tetragonal K2Se [P42/mnm] by r2SCAN+rVV10 => unit cell volume (Z = 2) 268.1 Å³
monoclinic Al3ScGa2N4P2 [Cm] by r²SCAN => unit-cell volume 345.0 Å³, number of atoms in the cell 24